Simulation summary

According to PBEsol, the (10-10) facet of HfSc<sub>2</sub>B<sub>6</sub> (space group P6/mmm) (9.4 Å slab) has a workfunction of 3.77 eV.